[r2SCAN+rVV10] tetragonal SnO2 (100) covered by rhombohedral Al2O3 (0001): work of separation = 0.78 J/m2, shortest interfacial contact distance = 1.87 Å, interface dipole potential = -0.32 eV
[r2SCAN+rVV10] cubic La2Hf2O7 (110) covered by fcc Cu (110) (remark: this method failed a lab check: work of separation): work of separation = 0.91 J/m2
[r2SCAN+rVV10] t-HfO2 (001) covered by orthorhombic inverse perovskite Sr3SiO (010): work of separation = 1.34 J/m2, shortest interfacial contact distance = 1.99 Å, interface dipole potential = -1.25 eV
[r2SCAN+rVV10] tetragonal ZnSiAs2 (110) covered by tetragonal AgInS2 (110): work of separation = 1.52 J/m2, shortest interfacial contact distance = 2.18 Å, interface dipole energy = 0.14 eV
[r2SCAN+rVV10] rhombohedral KTbS2 (10-14) covered by face-centered cubic Au (110) (remark: this method failed a lab check: work of separation): work of separation = 1.14 J/m2
[r2SCAN+rVV10] monoclinic As2S3 (010) covered by fcc Cu (111) (remark: this method failed a lab check: work of separation): work of separation = 0.959 J/m2
[r2SCAN+rVV10] rhombohedral ZnGeO3 (0001) covered by cubic SrPd2 (111) (remark: this method failed a lab check: work of separation): work of separation = 1.50 J/m2
[r2SCAN+rVV10] MgCu2-type NdPt2 (111) covered by face-centered cubic Al (111): work of separation = 3.31 J/m2, shortest interfacial contact distance = 2.48 Å, ΔΦ (Al relative to NdPt2) = 0.0602 eV
[r2SCAN+rVV10] hexagonal YGa2 (0001) covered by fcc Co (111): work of separation = 3.39 J/m2, shortest interfacial contact distance = 2.55 Å, ΔΦ (Co relative to YGa2) = 0.944 eV
[r2SCAN+rVV10] cubic C (100) covered by rhombohedral Sb2Te3 (0001), lattice match 2: work of separation = 0.358 J/m2, shortest interfacial contact distance = 2.23 Å, interface dipole potential = -0.383 eV
[r2SCAN+rVV10] cubic LaAlO3 (110) covered by hexagonal Hf (0001) (remark: this method failed a lab check: work of separation): work of separation = 2.31 J/m2
[r2SCAN+rVV10] Pm-3m HfRu(111) on P-3m1 TiS2(0001) (remark: this method failed a lab check: work of separation): work of separation = 2.68 J/m2
[r2SCAN+rVV10] cubic Ca (100) covered by cubic TiN (100), lattice match 2: work of separation = 1.14 J/m2, shortest interfacial contact distance = 2.42 Å, ΔΦ (TiN relative to Ca) = 0.0361 eV
[r2SCAN+rVV10] cubic RuSi (100) covered by cubic RbHgF3 (100): work of separation = 2.36 J/m2, shortest interfacial contact distance = 1.75 Å
[r2SCAN+rVV10] P4/nmm ThOS(001) on P213 ZrOS(100): work of separation = 1.61 J/m2, shortest interfacial contact distance = 2.45 Å, interface dipole potential = -0.95 eV
[r2SCAN+rVV10] body-centered cubic V (110) covered by hexagonal Zr (10-11): work of separation = 4.04 J/m2, shortest interfacial contact distance = 2.57 Å, ΔΦ (Zr relative to V) = -1.08 eV